Computed values

When TlLiMg3O4 (Cm) is calculated with LDA, the cell volume is 216.1 Å³, the number of formula units Z is 2 and the volume per atom is 12.01 Å³. When L21 SnCoCu2 is calculated with WC, the volume of the conventional unit cell (Z = 4) is 213.6 Å³.